Calculated properties

When mobile holes (h⁺) in high carnegieite (AlNaO$_{4}$Si) is calculated with HSE06 with spin–orbit coupling (remark: The holes are so heavy that they may hop rather than move in bands, which the calculation assumes), the Seebeck coefficient at 600 K and a carrier concentration of 1e+18 cm⁻³ is 872 μV K⁻¹, the Seebeck coefficient at 600 K and a carrier concentration of 1e+19 cm⁻³ is 673 μV K⁻¹, the Seebeck coefficient at 600 K and a carrier concentration of 1e+20 cm⁻³ is 474 μV K⁻¹ and the Seebeck coefficient at 600 K and a carrier concentration of 1e+21 cm⁻³ is 275 μV K⁻¹.

When Ir$_{2}$P$_{2}$Sr in P3$_{2}$21, no. 154 is calculated with r²SCAN, the E$_{hull}$ is 0.0 meV per atom, the atomization energy per atom is 5.60 eV per atom, the calculated density is 9.54 g/cm^3 and the E$_{form}$ (SOC) is -1.016 eV per atom.

When Mg3Ni2CuIn3 in P-62m is calculated with r²SCAN, the reflection dip wavelength λ$_{dip}$ is 690 nm and the reflectance at the dip is 55 %.

We ran r²SCAN on Ca$_{2}$Cu in Pnma, no. 62 and found that its Drude plasma frequency is 3.5 eV, its rms Fermi velocity √⟨v_F²⟩ is 0.46 ×10⁶ m/s, its spin-summed Fermi-level DOS is 0.66 per eV per atom, its dimensionless electron–phonon coupling (EPC) strength λ is 0.18, its electron–phonon transport coupling constant λ$_{tr}$ is 0.17 and its λ$_{tr}$-weighted median phonon energy is 12 meV.

When Se_S (site 3 of 4) in a sheet of WReS4 (on 1 of 24 sublattice sites) is calculated with LDA, the computed maximum bandgap in the neighbourhood of the Fermi energy is 0.642 eV and the computed energy gap between occupied and unoccupied states is 0.048 eV.

We ran r²SCAN on CoNi5Pt6 in Immm and found that its distance between the nearest nickel and platinum atoms is 2.61 Å and its distance between the nearest cobalt and platinum atoms is 2.64 Å.

When HfInPSe$_{6}$ in C2/m, no. 12 is calculated with r2SCAN+rVV10, the ΔE$_{f}$ is -0.72 eV per atom.

We ran r²SCAN on IrO$_{4}$Sn in Cmmm, no. 65 and found that its average Bader charge of Sn is 2.60 e, its average Bader charge of Ir is 1.84 e and its average Bader charge of O is -1.11 e.

We ran r²SCAN on CoCu3Ga6 in P3m1 and found that its plasma frequency ω$_{p}$ is 5.11 eV, its v$_{F}$,rms is 7.96 ×10⁵ m/s, its λ × ρ$_{0}$ is 16.3 ×10⁻¹⁶ Ω m², its min. plasma freq. is 2.96 eV, its ħω_p (max) is 5.90 eV and its resistivity × MFP along the best axis is 12.5 ×10⁻¹⁶ Ω m².

We ran mBEEF on a (010) slab of Ag$_{2}$O$_{6}$TeZn$_{2}$ in C2/m, no. 12 (4.6 Å thick film) (remark: doubtful: it includes the strain energy of another functional's geometry) and found that its surface energy σ is 0.57 J/m2.

When CLaNi in P$\bar{1}$, no. 2 is calculated with r²SCAN, the electronic density of states at the Fermi level N(E$_{F}$) is 0.56 per eV per atom.

When As$_{6}$Hf$_{4}$O$_{24}$Sr in R$\bar{3}$, no. 148 is calculated with r²SCAN, the E(VB) − E(VB−1) is 0.00 eV.

When As$_{2}$NiZr$_{2}$ in P6$_{3}$/mmc, no. 194 is calculated with r²SCAN, the elastic constant C$_{11}$ is 261 GPa, the elastic constant C$_{12}$ is 117 GPa, the elastic constant C$_{13}$ is 107 GPa, the elastic constant C$_{33}$ is 173 GPa and the elastic constant C$_{44}$ is 93.2 GPa.

When C$_{10}$H$_{8}$Br$_{4}$CdN$_{2}$ in P2$_{1}$/c, no. 14 is calculated with r2SCAN+rVV10, the CBM effective mass is 6.10 m_0.

When CuNi$_{3}$ in P$\bar{6}$m2, no. 187 is calculated with r²SCAN, the unscreened Drude plasma energy is 4.95 eV, the smallest principal Drude plasma energy ħω_p is 3.50 eV, the plasmonic figure of merit −ε′/ε″ at 633 nm is 0.67, the α$_{s}$ (opaque sample) is 29 %, the T$_{vis}$ of a 10 nm film is 20 % and the spectral width of the hyperbolic regime is 0.00 eV.

When LaRb$_{3}$S$_{6}$Y$_{2}$ in C2/m, no. 12 is calculated with r2SCAN with spin–orbit coupling, the valence-band split-off energy is 0.11 eV, the VB spin splitting is 0.00 meV, the coefficient α of the SOC-induced valence-band spin splitting is 0.00 eV Å, the conduction-band spin splitting Δ$_{c}$ is 0.00 meV and the conduction band spin splitting parameter α$_{c}$ is 0.00 eV Å.

We ran HSE06 on La$_{5}$S$_{4}$Sb in I4/mmm, no. 139 and found that its computed bandgap is 0.00 eV.

We ran r2SCAN and HSE06 on gadolinium titanate in C2/m, no. 12 and found that its ε(0) is 13.9.

When Rb3KCu2Sb2 in Pm is calculated with r2SCAN+rVV10, the 5s-projected electron count per Sb site in the occupied bands is 1.7, the occupied Sb 5s band center relative to the valence band maximum is -8.35 eV, the 5p-projected electron count per Sb site in the occupied bands is 4.6 and the occupied Sb 5p band center relative to the valence band maximum is -1.31 eV.

We ran r²SCAN on silver aluminum diselenide in P3m1, no. 156 and found that its m* of holes parallel to the (001) plane is 0.51 m_0 and its m$_{h}$* along c is 1.2 m_0.

When BiMn2SnO6 in P1 is calculated with r2SCAN+U, the electric field gradient V$_{zz}$ at Bi is 15.2 ×10²¹ V/m², the quadrupole asymmetry parameter for bismuth is 0.56, the unsigned quadrupole coupling constant (QCC) of Bi is 155 MHz, the highest Bi NQR frequency is 25.2 MHz, the electric field gradient V$_{zz}$ at Sn is 6.39 ×10²¹ V/m² and the quadrupole asymmetry parameter for tin is 0.59.

We ran optB88-vdW on HoN in Fm-3m and found that its ΔE$_{f}$ is -1.99 eV per atom. Experimentally, it has a formation enthalpy of -356 kJ/mol (rock salt).

We ran r²SCAN on BCo$_{3}$Ga in Pm$\bar{3}$m, no. 221 and found that its K$_{0}$ is 195 GPa.

When F$_{8}$HfPd$_{2}$ in C2/m, no. 12 is calculated with r²SCAN, the K$_{0}$ is 51 GPa.

We ran r2SCAN+rVV10 on H5IO6 in P21/c and found that its electric field gradient V$_{zz}$ at I is -12.6 ×10²¹ V/m², its quadrupole asymmetry parameter for iodine is 0.36, its unsigned quadrupole coupling constant (QCC) of I is 210 MHz and its highest I NQR frequency is 61.5 MHz.

When Li$_{8}$PoSb$_{2}$ in Immm, no. 71 is calculated with r²SCAN, the electron density-of-states effective mass is 0.56 m_0, the N$_{C}$ (300 K) is 1.1e+19 cm^-3, the energy distance from the lowest conduction band to the next is 0.93 eV, the m$_{h}$ is 0.48 m_0, the m$_{dh}$* is 1.6 m_0 and the effective DOS N$_{v}$ (T = 300 K) is 5e+19 cm^-3.

We ran r2SCAN+rVV10 with HSE06 band edges on hydrogen at an interstitial site in Ga$_{2}$Se$_{4}$Te in I4/m, no. 87 and found that its PL FWHM (300 K, hole capture, initial charge 0) is 0.42 eV.

We ran r2SCAN+rVV10 on BiCl$_{6}$CuFr$_{2}$ in Fm$\bar{3}$m, no. 225 and found that its average Bader charge of Fr is 0.88 e, its average Bader charge of Bi is 1.65 e, its average Bader charge of Cu is 0.77 e and its average Bader charge of Cl is -0.70 e.

We ran r²SCAN on K$_{2}$Np$_{3}$O$_{12}$Pt in R$\bar{3}$m, no. 166 and found that its E$_{hull}$ is 71 meV per atom, its atomization energy per atom is 5.49 eV per atom, its calculated density is 6.27 g/cm^3 and its E$_{form}$ (SOC) is -2.519 eV per atom.

We ran HSE06 on Hf$_{2}$NNb in Cmmm, no. 65 and found that its mean atomic volume is 16.4 Å³/atom.

When a (110) slab of L10 RhV (3.8 Å thick film) is calculated with PBEsol, the work function φ is 4.58 eV.

When Al$_{10}$LaNi$_{2}$ in Cmcm, no. 63 is calculated with r²SCAN, the average Bader charge of La is 1.18 e, the average Bader charge of Ni is -2.11 e and the average Bader charge of Al is 0.30 e.